First-principles data

crystal & space group & case & functional & remark & result \\
\hline
MgO & Fm-3m & Sc on Mg's site & PBE0 & - & transition level ε(+/0) measured from the VBM 6.65 eV \\
antimonselite (antimony selenide) & - & aluminum substitutional on antimony ($\mathrm{Al_{Sb}}$), Wyckoff 4c, x = 0.25, y = 0.25, z = 0.44 & r2SCAN+rVV10 with HSE06 band edges & further charges may be stable; The perfect crystal gains by a distortion that a defect or a carrier set off in another calculation, so it is probably unstable at 0 K, and these numbers are for the undistorted form & transition level ε(0/-) measured from the VBM 0.86 eV; transition level ε(0/-) measured down from the CBM 0.03 eV; transition level ε(-/2-) measured from the VBM 0.86 eV; transition level ε(-/2-) measured down from the CBM 0.03 eV \\
Nd(IO$_{3}$)$_{3}$ (neodymium iodate) & P2$_{1}$/c & oxygen-site vacancy ($\mathrm{V_{O}}$), atomic position 4e: 0.33, 0.59, 0.88 & r2SCAN with HSE06 band edges & further charges may be stable; 4f levels left out & transition level ε(2+/+) measured from the VBM 1.77 eV; transition level ε(2+/+) measured down from the CBM 3.14 eV; transition level ε(+/0) measured from the VBM 1.81 eV; transition level ε(+/0) measured down from the CBM 3.10 eV \\
In8As7P & F-43m & interstitial H & r2SCAN+rVV10 with HSE06 band edges & - & transition level ε(+/0) measured from the VBM 0.53 eV; transition level ε(+/0) measured down from the CBM 0.00 eV \\
Sn$_{2}$TeSe$_{6}$ & C2/m & selenium-site vacancy ($\mathrm{V_{Se}}$), Wyckoff site 4i, x = 0.17, y = 0, z = 0.09 & r2SCAN+rVV10 with HSE06 band edges & further charges may be stable & transition level ε(2+/0) measured from the VBM 0.29 eV; transition level ε(2+/0) measured down from the CBM 0.30 eV \\
GaP (gallium phosphide) & - & zinc-vacancy pair ($\mathrm{Zn_{Ga}}$–$\mathrm{V_{Ga}}$) & DFT (r2SCAN) & Zn_Ga–v_Ga(-1) can rearrange into a lower defect; the host may rearrange around Zn_Ga–v_Ga(-1); the host may rearrange around Zn_Ga–v_Ga(-2); Zn_Ga–v_Ga can rearrange into a lower defect & transition level ε(-/2-) measured from the VBM 0.57 eV \\
Sr3SnAs4 & Pnma & interstitial H & r2SCAN+rVV10 with HSE06 band edges & - & transition level ε(+/-) measured from the VBM 0.48 eV; transition level ε(+/-) measured down from the CBM 0.67 eV \\
Sn$_{3}$O$_{4}$ (tritin tetroxide) & P2$_{1}$/c & nitrogen substitutional on oxygen ($\mathrm{N_{O}}$), atomic position 4e: 0.1, 0.2, 0.72 & hybrid DFT (HSE06) & further charges may be stable & transition level ε(0/-) measured from the VBM 0.69 eV; transition level ε(0/-) measured down from the CBM 1.82 eV \\
BaTeS$_{3}$ & Pnma & nitrogen substitutional on sulfur ($\mathrm{N_{S}}$), 8d site (0.12, 0.51, 0.84) & r2SCAN+rVV10 with HSE06 band edges & - & transition level ε(3+/2+) measured from the VBM 0.13 eV; transition level ε(3+/2+) measured down from the CBM 2.55 eV; transition level ε(0/-) measured from the VBM 1.08 eV; transition level ε(0/-) measured down from the CBM 1.60 eV \\
AlICl$_{6}$ & P2$_{1}$ & beryllium substitutional on aluminum ($\mathrm{Be_{Al}}$) & DD-RSH-CAM & further charges may be stable & transition level ε(0/-) measured from the VBM 2.15 eV; transition level ε(0/-) measured down from the CBM 2.87 eV \\
thulium aluminum carbide (TmAl$_{3}$C$_{3}$) & P6$_{3}$/mmc & carbon-site vacancy ($\mathrm{V_{C}}$), 4f site at (1/3, 2/3, 0.09) & hybrid DFT (HSE06) & further charges may be stable; 4f levels left out & transition level ε(2+/+) measured from the VBM 0.69 eV; transition level ε(2+/+) measured down from the CBM 0.00 eV; transition level ε(+/0) measured from the VBM 0.69 eV; transition level ε(+/0) measured down from the CBM 0.00 eV \\
beta-silicon nitride & - & boron substitutional on silicon ($\mathrm{B_{Si}}$) & hybrid DFT (HSE06) & - & transition level ε(0/-) measured from the VBM 0.84 eV; transition level ε(0/-) measured down from the CBM 4.93 eV \\
AgBSe2 & I-42d & B vacancy & hybrid DFT (HSE06) & - & transition level ε(+/0) measured from the VBM 0.60 eV; transition level ε(+/0) measured down from the CBM 2.02 eV \\
TiFeIrAl intermetallic & F-43m & hydrogen interstitial defect ($\mathrm{H_{i}}$) & hybrid DFT (HSE06) & - & transition level ε(+/0) measured from the VBM 0.69 eV; transition level ε(+/0) measured down from the CBM 0.93 eV \\
K$_{3}$(CO$_{3}$)F & R-3c & fluorine-on-oxygen antisite defect ($\mathrm{F_{O}}$) & hybrid DFT (HSE06) & - & transition level ε(+/0) measured from the VBM 3.08 eV; transition level ε(+/0) measured down from the CBM 2.79 eV; transition level ε(0/-) measured from the VBM 3.63 eV; transition level ε(0/-) measured down from the CBM 2.24 eV \\
Ba$_{3}$P$_{2}$Se$_{8}$ & P2$_{1}$/c & manganese substitutional on barium ($\mathrm{Mn_{Ba}}$), atomic position 4e: 0.42, 0.52, 0.33 & r2SCAN+rVV10 with HSE06 band edges & - & transition level ε(0/-) measured from the VBM 2.00 eV; transition level ε(0/-) measured down from the CBM 0.03 eV \\
mercury cadmium sulfide (HgCdS$_{2}$) & Pmn2$_{1}$ & indium substitutional on cadmium ($\mathrm{In_{Cd}}$) & hybrid DFT (HSE06) & - & transition level ε(+/0) measured from the VBM 1.24 eV; transition level ε(+/0) measured down from the CBM 0.00 eV \\
Mg2HgSe3 & Cc & Hg on Mg's site, site 4a at 0 0.08 0 & r2SCAN+rVV10 with HSE06 band edges & - & transition level ε(2+/0) measured from the VBM 0.18 eV; transition level ε(2+/0) measured down from the CBM 2.02 eV \\
magnesium mercury selenide (MgHg$_{2}$Se$_{3}$) & Imm2 & magnesium-site vacancy ($\mathrm{V_{Mg}}$) & r2SCAN+rVV10 with HSE06 band edges & further charges may be stable & transition level ε(4+/2+) measured from the VBM 0.14 eV; transition level ε(4+/2+) measured down from the CBM 0.83 eV; transition level ε(2+/0) measured from the VBM 0.44 eV; transition level ε(2+/0) measured down from the CBM 0.53 eV; transition level ε(0/2-) measured from the VBM 0.49 eV; transition level ε(0/2-) measured down from the CBM 0.48 eV \\
zircon-type hafnium silicate & - & nitrogen-phosphorus pair ($\mathrm{N_{O}}$–$\mathrm{P_{Si}}$) & PBE0 & - & transition level ε(2+/+) measured from the VBM 1.35 eV; transition level ε(+/0) measured from the VBM 2.08 eV; transition level ε(0/2-) measured from the VBM 6.59 eV \\
Tm$_{4}$O$_{4}$(BO$_{3}$)Cl & P2$_{1}$/c & oxygen self-interstitial ($\mathrm{O_{i}}$) & r2SCAN with HSE06 band edges & 4f levels left out & transition level ε(+/0) measured from the VBM 0.40 eV; transition level ε(+/0) measured down from the CBM 6.13 eV; transition level ε(0/-) measured from the VBM 2.40 eV; transition level ε(0/-) measured down from the CBM 4.13 eV; transition level ε(-/2-) measured from the VBM 2.70 eV; transition level ε(-/2-) measured down from the CBM 3.83 eV \\
yttrium scandium oxide (Y$_{3}$ScO$_{6}$) & Ia-3 & magnesium substitutional on scandium ($\mathrm{Mg_{Sc}}$) & r2SCAN with HSE06 band edges & - & transition level ε(0/-) measured from the VBM 1.01 eV; transition level ε(0/-) measured down from the CBM 4.35 eV \\
silver titanium oxide (Ag$_{2}$Ti$_{4}$O$_{9}$) & C2/m & niobium substitutional on titanium ($\mathrm{Nb_{Ti}}$), Wyckoff site 4i, x = 0.39, y = 0, z = 0.14 & DD-RSH-CAM & further charges may be stable & transition level ε(+/0) measured from the VBM 2.82 eV \\
W$_{2}$SeS$_{3}$ & Pm & fluorine substitutional on sulfur ($\mathrm{F_{S}}$), Wyck. 1b, frac. coords. -0.0 0.5 0.75 & r2SCAN+rVV10 with HSE06 band edges & - & transition level ε(+/0) measured from the VBM 0.80 eV; transition level ε(+/0) measured down from the CBM 0.73 eV; transition level ε(0/-) measured from the VBM 1.27 eV; transition level ε(0/-) measured down from the CBM 0.27 eV \\
aluminum vanadium oxide (AlV$_{3}$O$_{9}$) & C2/c & aluminum-on-vanadium antisite defect ($\mathrm{Al_{V}}$), atomic position 4e: 0, 0.49, 0.25 & hybrid DFT (HSE06) & - & transition level ε(-/2-) measured from the VBM 2.65 eV; transition level ε(-/2-) measured down from the CBM 1.24 eV \\
SnO (tin monoxide) & Pmn2$_{1}$ & fluorine substitutional on oxygen ($\mathrm{F_{O}}$) & hybrid DFT (HSE06) & - & transition level ε(+/-) measured from the VBM 1.82 eV; transition level ε(+/-) measured down from the CBM 0.26 eV \\
Sr6CaHf(BO3)6 & R-3 & B vacancy & r2SCAN with HSE06 band edges & further charges may be stable & transition level ε(-/3-) measured from the VBM 3.08 eV; transition level ε(-/3-) measured down from the CBM 3.39 eV \\
strontium magnesium titanium nitride (SrMg$_{3}$TiN$_{4}$) & I4$_{1}$/a & carbon substitutional on nitrogen ($\mathrm{C_{N}}$), 16f site at (0.08, 0.08, 0.69) & hybrid DFT (HSE06) & - & transition level ε(+/0) measured from the VBM 0.64 eV; transition level ε(+/0) measured down from the CBM 2.96 eV; transition level ε(0/-) measured from the VBM 1.37 eV; transition level ε(0/-) measured down from the CBM 2.23 eV \\
yttrium molybdenum oxide (Y$_{2}$Mo$_{4}$O$_{15}$) & P2$_{1}$/c & molybdenum-on-yttrium antisite defect ($\mathrm{Mo_{Y}}$) & hybrid DFT (HSE06) & - & transition level ε(3+/2+) measured from the VBM 1.49 eV; transition level ε(3+/2+) measured down from the CBM 3.31 eV; transition level ε(2+/+) measured from the VBM 2.16 eV; transition level ε(2+/+) measured down from the CBM 2.64 eV; transition level ε(+/0) measured from the VBM 3.46 eV; transition level ε(+/0) measured down from the CBM 1.34 eV \\
PbFCl-type NdSF & - & hydrogen interstitial defect ($\mathrm{H_{i}}$) & DD-RSH-CAM & further charges may be stable; 4f levels left out & transition level ε(+/-) measured from the VBM 2.60 eV; transition level ε(+/-) measured down from the CBM 0.04 eV \\
HfZrO$_{4}$ (HZO) & Pc & strontium-yttrium pair ($\mathrm{Sr_{Hf}}$–$\mathrm{Y_{Zr}}$), modeled as an ordered alloy & DFT (r2SCAN) & - & transition level ε(-/3-) measured from the VBM 0.53 eV \\
Be2C & Fm-3m & interstitial C & hybrid DFT (HSE06) & - & transition level ε(2+/+) measured from the VBM 0.00 eV; transition level ε(2+/+) measured down from the CBM 1.91 eV; transition level ε(+/0) measured from the VBM 0.72 eV; transition level ε(+/0) measured down from the CBM 1.20 eV; transition level ε(0/-) measured from the VBM 1.57 eV; transition level ε(0/-) measured down from the CBM 0.34 eV \\